Q: What does DFT (PBEsol) give for Cd2MgSSe2 [P-3m1]?
A: The lowest zone-centre optic mode frequency (negative when imaginary) is 61.88 cm-1, the strong optical absorption onset E$_{onset}$ at 10 μm⁻¹ is 2.516 eV, the R(589 nm) is 31.64 %, the RI at 589 nm is 3.561, the absorption index k at 589 nm is 0.180 and the RI at 193 nm is 1.635.

Task: estimate the PET-OMat-S (machine-learned potential) result for Ti2Pd2Ni2InAl [P-4m2].
Answer: lowest zone-centre optic mode frequency (negative when imaginary) 56.97 cm-1

Task: estimate the DFT (PBEsol) result for Cr$_{2}$InB$_{2}$ [Cmmm] (+3% [010] uniaxial strain).
Answer: lowest zone-centre optic mode frequency (negative when imaginary) 102.1 cm-1

Q: What does PET-OMat-S (machine-learned potential) give for rubidium hexafluorobromate (RbBrF$_{6}$) [R$\bar{3}$m] (ε$_{biax}$ = -1.5% in the (10$\bar{1}$0) plane)?
A: The lowest zone-centre optic mode frequency (negative when imaginary) is -36.09 cm-1.

Task: estimate the DFT (PBEsol) result for Mg$_{2}$Al$_{3}$GaO$_{8}$ [Cm].
Answer: lowest zone-centre optic mode frequency (negative when imaginary) 90.00 cm-1, average high-frequency dielectric constant 3.527 and long-wavelength refractive index n$_{∞}$ averaged over polarisation directions 1.878

Q: What does DFT (r2SCAN) give for NbIrCo$_{2}$ [P4/mmm] (ε$_{biax}$ = +1.6% in the (110) plane)?
A: The lowest zone-centre optic mode frequency (negative when imaginary) is 141.2 cm-1, the electron-phonon mass enhancement parameter λ is 0.220 and the electron mean free path λ (300 K) is 12.06 nm.

Task: estimate the PET-OMAD-S (machine-learned potential) result for WRu3Cu2 [P4/mmm].
Answer: lowest zone-centre optic mode frequency (negative when imaginary) 78.65 cm-1

Task: estimate the hybrid DFT (HSE06) result for Ca2C [Fm-3m].
Answer: lowest zone-centre optic mode frequency (negative when imaginary) 232.9 cm-1

Q: What does DFT (PBEsol) give for HfPtZnCu [I$\bar{4}$m2]?
A: The lowest zone-centre optic mode frequency (negative when imaginary) is 114.2 cm-1.

Task: estimate the DFT (PBEsol) result for SrHgSn [P6$_{3}$mc].
Answer: lowest zone-centre optic mode frequency (negative when imaginary) 52.38 cm-1

Task: estimate the PET-MAD-S 1.6 (machine-learned potential) result for Pb4Se2STe [Cm] (+1% uniaxial strain along [001]).
Answer: lowest zone-centre optic mode frequency (negative when imaginary) 23.18 cm-1

Task: estimate the DFT (r2SCAN) result for BaTaP$_{2}$ [R$\bar{3}$m].
Answer: lowest zone-centre optic mode frequency (negative when imaginary) 77.56 cm-1

Task: estimate the DFT (LDA) result for tin(II) bromide (SnBr$_{2}$) [C2/m] (at 8 gigapascals).
Answer: lowest zone-centre optic mode frequency (negative when imaginary) 42.69 cm-1

Task: estimate the MACE-MPA-0 (machine-learned potential) result for Sc$_{4}$SiTe$_{3}$ [I4/mmm].
Answer: lowest zone-centre optic mode frequency (negative when imaginary) 58.15 cm-1

Task: estimate the PET-MAD-S 1.6 (machine-learned potential) result for Al$_{7}$Bi$_{3}$As$_{2}$Sb$_{2}$ [R3m].
Answer: lowest zone-centre optic mode frequency (negative when imaginary) 26.26 cm-1

Task: estimate the hybrid DFT (HSE06) result for HfZrAl [P6$_{3}$/mmc].
Answer: lowest zone-centre optic mode frequency (negative when imaginary) 82.10 cm-1

Q: What does hybrid DFT (HSE06) give for Li$_{3}$Te$_{2}$ [P4mm]?
A: The lowest zone-centre optic mode frequency (negative when imaginary) is 60.45 cm-1.

Q: What does MACE-MPA-0 (machine-learned potential) give for B$_{3}$NP$_{2}$ [Imm2]?
A: The lowest zone-centre optic mode frequency (negative when imaginary) is 254.5 cm-1.

Task: estimate the DFT (PBEsol) result for Ta2Si [I4/mcm] (+2.4% biaxial strain in the (110) plane, other dimensions held).
Answer: lowest zone-centre optic mode frequency (negative when imaginary) 95.33 cm-1

Q: What does vdW-DF2 give for Pt$_{3}$Pb [Pm$\bar{3}$m] (using the Pt$_{3}$Al cell parameters)?
A: The lowest zone-centre optic mode frequency (negative when imaginary) is 103.6 cm-1.

Q: What does DFT (LDA) give for Cd3ZnS3Se [R3m]?
A: The lowest zone-centre optic mode frequency (negative when imaginary) is 49.25 cm-1.

Q: What does PET-OMAD-S (machine-learned potential) give for BeHg$_{2}$Cd$_{2}$S$_{5}$ [Imm2]?
A: The lowest zone-centre optic mode frequency (negative when imaginary) is 16.31 cm-1.

Task: estimate the hybrid DFT (HSE06) result for CdPd$_{2}$Cu [Fm$\bar{3}$m].
Answer: lowest zone-centre optic mode frequency (negative when imaginary) 136.8 cm-1

Task: estimate the DFT (r2SCAN) result for AuAlS2 [P2/c] (+2.25% uniaxial strain along [001], other dimensions held).
Answer: lowest zone-centre optic mode frequency (negative when imaginary) 47.20 cm-1

Task: estimate the DFT (r2SCAN) result for TiCrN [P4/nmm].
Answer: lowest zone-centre optic mode frequency (negative when imaginary) 197.2 cm-1

Task: estimate the PET-OMAD-S (machine-learned potential) result for WTiSi$_{2}$ [P4mm].
Answer: lowest zone-centre optic mode frequency (negative when imaginary) 177.4 cm-1

Task: estimate the hybrid DFT (HSE06) result for Sc$_{3}$YAlN$_{5}$ [I4mm].
Answer: lowest zone-centre optic mode frequency (negative when imaginary) -204.0 cm-1

Task: estimate the DFT (PBEsol) result for HfTaSi$_{2}$C$_{4}$ [P3m1].
Answer: lowest zone-centre optic mode frequency (negative when imaginary) 52.43 cm-1

Q: What does MACE-MPA-0 (machine-learned potential) give for IrPdCuAl [F-43m] (+1% uniaxial strain along [110], other dimensions held)?
A: The lowest zone-centre optic mode frequency (negative when imaginary) is 134.5 cm-1.

Q: What does HSE12 give for L10 AuCu [P4/mmm] (-2.4% [001] uniaxial strain)?
A: The lowest zone-centre optic mode frequency (negative when imaginary) is 138.0 cm-1.

Task: estimate the DFT (PBEsol) result for In$_{4}$SnO$_{8}$ [C2/m] (-2.4% [001] uniaxial strain).
Answer: lowest zone-centre optic mode frequency (negative when imaginary) 60.23 cm-1

Q: What does DFT (PBEsol) give for SiC [I212121] (at 5 GPa)?
A: The lowest zone-centre optic mode frequency (negative when imaginary) is 218.8 cm-1.